First-principles data

zinc-blende AlAs [F-43m], C on As's site, in the growth that favours it most by r2SCAN with HSE06 band edges -> formation energy at the VBM for charge state 0 2.09 eV, formation energy at the VBM for charge state -1 2.19 eV
Pr₂(HPO₃)₃·H₂O [P2₁/c, no. 14], F_O defect, site 4e at 0.34 0.12 0.8, in equilibrium with the phases into which the crystal would decompose by r2SCAN with HSE06 band edges -> formation energy at the VBM for charge state +1 -3.10 eV, formation energy at the VBM for charge state -1 4.87 eV
PtDySb [F4̄3m, no. 216], N_Sb defect, in the growth that favours it most by r2SCAN with HSE06 band edges -> formation energy at the VBM for charge state +1 5.38 eV, formation energy at the VBM for charge state 0 4.40 eV, formation energy at the VBM for charge state -1 4.60 eV, formation energy at the VBM for charge state -2 5.66 eV, formation energy at the VBM for charge state -3 6.34 eV, formation energy at the VBM for charge state -4 7.54 eV
α-BeI2 [Ibam], F on I's site, in equilibrium with the phases into which the crystal would decompose by r2SCAN+rVV10 with HSE06 band edges -> formation energy at the VBM for charge state 0 0.59 eV, formation energy at the VBM for charge state -1 5.61 eV, formation energy at the VBM for charge state -2 9.33 eV
SnZnCu₂Se₃S [P1, no. 1], Mn_Sn defect, in the growth that favours it most by r2SCAN with HSE06 band edges (remark: further charges may be stable) -> formation energy at the VBM for charge state -1 1.71 eV, formation energy at the VBM for charge state -2 2.12 eV
6H-barium titanate, V_O defect, site 6h at 0.52 0.04 0.25, in the growth that favours it most by r2SCAN with HSE06 band edges (remark: further charges may be stable; The perfect crystal gains by a distortion that a defect or a carrier set off in another calculation, so it is probably unstable at 0 K, and these numbers are for the undistorted form; Its formation energy is below zero at every Fermi level, so either the crystal takes up this defect in bulk, or a competing phase that would limit it isn't listed) -> formation energy at the VBM for charge state +2 -6.84 eV
silver zinc tin sulfide (Ag₂ZnSnS₄) [I4̄2m, no. 121], Hᵢ defect, in the growth that favours it most by r2SCAN with HSE06 band edges -> formation energy at the VBM for charge state +1 0.40 eV, formation energy at the VBM for charge state -1 2.59 eV
sphene (calcium titanium silicate) [C2/c, no. 15], N_O defect, site 8f at 0.1 0.21 0.62, in the growth that favours it most by r2SCAN with HSE06 band edges (remark: further charges may be stable) -> formation energy at the VBM for charge state +3 -2.67 eV, formation energy at the VBM for charge state +2 -1.50 eV, formation energy at the VBM for charge state +1 0.55 eV, formation energy at the VBM for charge state 0 2.62 eV, formation energy at the VBM for charge state -1 4.61 eV